Simulation summary

Q: What does r²SCAN give for B2 RhIn?
A: The unit-cell volume is 32.90 Å³ and the number of atoms in the cell is 2.

Q: What does LDA give for KHfF5 in Immm, No. 71?
A: The unit-cell volume is 258.3 Å³ and the number of formula units Z is 2.

Task: estimate the PET-OMAD-S (machine-learned potential) result for ZrSi2C3 in Imm2, No. 44.
Answer: unit-cell volume (12 atoms) 144.9 Å³

Task: estimate the PBE result for TiOH2 in P4/mmm, No. 123.
Answer: unit-cell volume (4 atoms) 50.40 Å³ and volume per atom 12.60 Å³

Q: What does r2SCAN+rVV10 give for ThSe2I2 in P-1, No. 2?
A: The unit-cell volume (Z = 2) is 371.7 Å³ and the volume per atom is 37.17 Å³.

Q: What does PBEsol give for MoCoNi2Si5 in Imm2, No. 44?
A: The unit-cell volume (Z = 2) is 239.9 Å³.

Task: estimate the r2SCAN+rVV10 result for NiSe2 in P-3m1, No. 164.
Answer: unit-cell volume 54.14 Å³ and number of atoms in the cell 3

Task: estimate the PET-OMat-S (machine-learned potential) result for ilmenite ZnSnO3.
Answer: unit-cell volume (hexagonal axes) 357.7 Å³, number of formula units Z 6 and volume per atom 11.92 Å³

Q: What does r²SCAN give for MoSnB in Cmcm, No. 63?
A: The unit-cell volume is 183.1 Å³ and the number of atoms in the cell is 12.

Task: estimate the r2SCAN+U result for AgZnF3 in P4/mmm, No. 123.
Answer: unit-cell volume 61.30 Å³, number of formula units Z 1 and volume per atom 12.26 Å³

Task: estimate the r2SCAN+D3(BJ)+SOC result for PtGe2 in Pnnm.
Answer: unit-cell volume (6 atoms) 104.3 Å³ and volume per atom 17.38 Å³

Task: estimate the r2SCAN+U+rVV10 result for NiMn2O4 in Fdd2, No. 43.
Answer: unit-cell volume (Z = 8) 594.7 Å³ and volume per atom 10.62 Å³

Q: What does WC give for Mo2RuNi in I4/mmm, No. 139?
A: The unit-cell volume (8 atoms) is 108.8 Å³.

Q: What does PBE+D3(BJ) give for TiSnS4 in P2/m, No. 10?
A: The unit-cell volume is 122.3 Å³, the number of atoms in the cell is 6 and the volume per atom is 20.39 Å³.

Task: estimate the r2SCAN+rVV10 result for Ti4VTe4 in I4/m, No. 87.
Answer: unit-cell volume (Z = 2) 380.7 Å³

Task: estimate the r2SCAN-L result for In4N2PAs in P3m1.
Answer: unit-cell volume (8 atoms) 168.5 Å³ and volume per atom 21.06 Å³

Task: estimate the r²SCAN result for CaInAl in P63mc, No. 186.
Answer: unit-cell volume (6 atoms) 147.8 Å³

Q: What does HSEsol give for Ca4Rh2NiPdZn2 in Cm, No. 8?
A: The unit-cell volume is 393.6 Å³, the number of atoms in the cell is 20 and the volume per atom is 19.68 Å³.

Q: What does SevenNet-l3i5 (machine-learned potential) give for Hf2Sn3O10 in R-3m?
A: The unit-cell volume (hexagonal axes, Z = 3) is 506.8 Å³ and the volume per atom is 11.26 Å³.

Task: estimate the r2SCAN-L result for ZnVF6 in R-3m, No. 166.
Answer: unit-cell volume (hexagonal axes, 24 atoms) 258.7 Å³

Task: estimate the r2SCAN+rVV10 result for IrSbS3 in Pnma, No. 62.
Answer: unit-cell volume 393.6 Å³, number of formula units Z 4 and volume per atom 19.68 Å³

Q: What does HSE06 give for BeZnSi2Sb4 in I-4, No. 82?
A: The unit-cell volume (Z = 2) is 414.6 Å³.

Q: What does r²SCAN give for NiCu in Pmmn, No. 59?
A: The unit-cell volume (4 atoms) is 43.72 Å³.

Q: What does PBE give for GeSiO4 in P21?
A: The unit-cell volume is 185.6 Å³ and the number of formula units Z is 2.